Calculated properties

Task: estimate the r2SCAN result for CsMgTeBr in P21/c.
Answer: conventional cell volume (Z = 4) 620.6 Å³ and volume per atom 38.79 Å³

Task: estimate the PBEsol result for rock-salt BaTe in Fm-3m.
Answer: cell volume (8 atoms) 334.7 Å³

Task: estimate the PET-MAD-S 1.6 (machine-learned potential) result for YPt$_2$InSb in P4/nmm.
Answer: cell volume 225.9 Å³ and number of atoms in the cell 10

Task: estimate the PBEsol result for CsCdI2Br in Pmmm.
Answer: conventional cell volume (Z = 1) 187.9 Å³

Q: What does PBEsol give for LaAgZnIn in F$\bar{4}$3m?
A: The conventional cell volume is 349.1 Å³ and the number of formula units Z is 4.

Task: estimate the r2SCAN result for Co$_3$CuAl$_4$ in P4/mmm.
Answer: unit cell volume (8 atoms) 93.19 Å³

Q: What does r2SCAN give for Li2WS4 in P-42c?
A: The unit-cell volume is 428.1 Å³ and the number of formula units Z is 2.

Q: What does r2SCAN give for KSr$_3$PaO$_6$ in R$\bar{3}$c?
A: The cell volume (hexagonal axes) is 1117 Å³ and the number of formula units Z is 6.